compound, symmetry, method, result
ZnCd3O4, P-43m, PBE, unit cell volume 124.6 Å³; number of formula units Z 1
titanium platinum telluride Ti₆PtTe₂, P6̄2m, PBEsol, unit cell volume (Z = 1) 158.4 Å³
KAs4O6I, P6/mmm, r2SCAN+rVV10, unit cell volume (Z = 1) 217.2 Å³
GaPdNiSrSi, Pma2, HSE06, unit cell volume (Z = 4) 361.0 Å³; volume per atom 18.05 Å³
cobalt nickel silicide CoNiSi₄, R3̄m, r²SCAN, unit cell volume (hexagonal axes) 227.3 Å³; number of formula units Z 3; volume per atom 12.63 Å³
ZrTa2SiC4, R3m, PET-OMat-S (machine-learned potential), unit cell volume (hexagonal axes) 265.6 Å³; number of formula units Z 3
scandium rhodium arsenide ScRh₆As₄, P6̄m2, r²SCAN, unit cell volume (11 atoms) 167.4 Å³; volume per atom 15.22 Å³
tungsten titanium germanide WTiGe₂, P6̄m2, PET-OMAD-S (machine-learned potential), unit cell volume (4 atoms) 62.60 Å³; volume per atom 15.65 Å³